DFT results

Formula  Symmetry  System  Method  Remark  Result
C40H32N2O4  P-1  -  DFT (r2SCAN)  -  r²SCAN energy gap without spin-orbit interaction 3.99 eV
Sr3Na3Sb2As  P-62m  -  r2SCAN+rVV10  -  in-plane electron effective mass m*_ab 0.88 m0; electron effective mass along c 0.14 m0
TiFeSi2  Pbam  -  DFT (r2SCAN)  -  real part of the dielectric function at 633 nm 6.5; absorptive part ε_2 of the complex permittivity for 633 nm light 20
NbZrB4  Pmma  SL with (m, n) = (2, 2)  DFT (LDA)  -  volume per atom 9 Å3/atom
NiAlSn  I4mm  -  LDA+SOC  -  calculated E_gap 0.0 eV
orthorhombic CsSnBr3  Pnma  -  DFT-PBEsol  without LO-TO splitting  ω_max(Γ) 171 1/cm
ordered Ba1.5Ca0.5Ag2SeTeF2  I4mm  +2.4% biaxial (001) strain at constant perpendicular cell length  DFT-PBEsol  -  total energy per atom referenced to zero strain 8.982 meV atom⁻¹; average in-plane stress (tensile positive) 2.546 GPa
AlZn2Hf  P4/mmm  -  DFT-PBEsol  -  mean energy for a set of vacant lattice sites 2.06 eV
ZnMg2As2  P3m1  -  ensemble Monte Carlo (on r2SCAN's valleys corrected by HSE06)  with couplings borrowed from higher states  drop in electron drift velocity from its peak to its value at twice the peak field at 600 K 20 %; electron v_d,max (600 K) 0.662 10⁷ cm/s; field E at which electron v_d reaches 90% of v_max at 600 K 75 kV/cm; Monte Carlo electron mobility along the field at 600 K 100 cm²/(V s); field strength at which the electron velocity peaks at 600 K 110 kV/cm; ensemble-averaged electron energy at a field of 100 kV/cm and a lattice temperature of 600 K 0.230 eV
AgPd2Sc4  R-3m  -  DFT (r2SCAN)  -  interband ε_2 at 3 eV 7.5; interband ε_2 at 5 eV 7.4
TiGeO4  I-4m2  -  hybrid DFT (HSE06)  -  volume per atom 11 Å3/atom
K2SrNb6F18  R-3  -  DFT (r2SCAN)  -  energy above the hull (EAH) 0.0 meV atom⁻¹; cohesion energy 5.29 eV/atom; theoretical density 4.35 g/cm3
Zr6GeSb2  P31m  point defect V_Sb[0], cell size N_atoms = 27  DFT (r2SCAN)  -  mean radial shift ⟨Δr⟩ of the defect's first neighbours (negative if inward) -0.031 Å; largest displacement of a host atom 0.229 Å
TiSe2  P42/mnm  -  AM05  -  DOS within ~0.2 eV of E_F 0.207 states/eV per atom
CaRh2GaGe  I4mm  -  DFT-PBEsol  -  lowest optical-branch frequency at the BZ center (negative for an imaginary mode) 128.3 1/cm; phonon-limited basal-plane resistivity at 300 K 19.59 uOhm cm; phonon-induced electrical resistivity in the c direction at 300 K 11.61 uOhm cm; λ 0.275; electron mean free path (EMFP) at 300 K 9.504 nm
AuAg2Mg2  C2/m  -  DFT (r2SCAN)  -  ρλ figure of merit along the worst transport axis 11.8 ×10⁻¹⁶ Ω m²
Ru2MgNa3O6  P-1  -  hybrid DFT (HSE06)  -  calculated E_gap 1.4 eV
Au2BaO4  I41/a  -  DFT (r2SCAN)  -  energy above the hull (EAH) 0.0 meV atom⁻¹; cohesion energy 4.11 eV/atom; theoretical density 9.19 g/cm3; ΔH_f (incl. SOC) -1.244 eV/atom
HgKOCl  Pmma  -  r2SCAN+rVV10  -  magnitude of C_Q(O) 8.61 MHz; highest O NQR frequency 2.50 MHz
GaCu3Pt4  I4/mmm  -  DFT (r2SCAN)  -  real part of the dielectric function at 633 nm -3.1; absorptive part ε_2 of the complex permittivity for 633 nm light 18
amorphous Hf47Zr30Al23 oxynitride with 31% N  -  -  r2SCAN with HSE06's shift  a learned potential made the glass  calculated Tauc gap 3.701 eV; RI at 633 nm 2.274
GaMn5  Cmmm  -  r2SCAN with spin–orbit coupling  -  magnetic anisotropy constant K 0.075 MJ/m³; E_MCA 0.0082 meV per magnetic atom
glassy 36.4Al2O3-45SiO2-11.6P2O5-7Li2O (mol%)  -  -  DFT (r2SCAN)  a learned potential made the glass  total dielectric constant (electronic + ionic) 6.267
Rh5Zr2Hf  Pbam  -  DFT (r2SCAN)  -  electronic density of states N(E_F) with SO coupling 0.39 per eV per atom; cohesion energy calculated with SO coupling 6.34 eV/atom
NbRuSr2O6  I4/m  -  DFT (r2SCAN)  -  occupation n_4d per Ru atom 6.2; occupied Ru 4d band center relative to the Fermi level -3.16 eV; occupation n_4d per Nb atom 2.7; occupied Nb 4d band center relative to the Fermi level -5.89 eV; occupation n_2p per O atom 5.0; occupied O 2p band center relative to the Fermi level -4.81 eV
Sn3Se4  R-3m  -  r2SCAN+rVV10  -  elastic stiffness C11 73.4 GPa; elastic stiffness C12 23.9 GPa; elastic stiffness C13 28.4 GPa; elastic stiffness C33 46.4 GPa; elastic stiffness C44 8.4 GPa; elastic stiffness C14 0.1 GPa
Sn2Rh3Sc2  R3m  -  DFT (r2SCAN)  -  modulus of elasticity in shear 70.1 GPa; modulus of elasticity 181 GPa; Poisson ratio (ν) 0.29; theoretical density 8.29 g/cm3; K 143 GPa; universal anisotropic index 0.02
Na2SnF6  P-31m  -  PET-MAD-S 1.6 (machine-learned potential)  -  lowest optical-branch frequency at the BZ center (negative for an imaginary mode) 57.89 1/cm
Pd6CuSb2  C2/m  -  DFT (r2SCAN)  -  mean Bader basin volume V_Bader of Pd 16.1 Å³; mean Bader basin volume V_Bader of Cu 11.6 Å³; mean Bader basin volume V_Bader of Sb 17.2 Å³
Ir2Se3  R-3c  -  DFT (r2SCAN)  -  r²SCAN energy gap without spin-orbit interaction 0.63 eV
Bi5Au3Sb  P31m  -  r2SCAN+rVV10  -  hyperbolic bandwidth 0.00 eV; mean imaginary dielectric constant ε₂ due to interband transitions at wavelengths of 800 to 2500 nm 68
alpha-Zr2N2S  -  -  hybrid DFT (HSE06)  -  calculated direct band gap 2.631 eV